{"formula": "CuAsF₅", "sg": "C2/c", "xc": "r²SCAN+rVV10", "elastic stiffness C46 [GPa]": -1.2}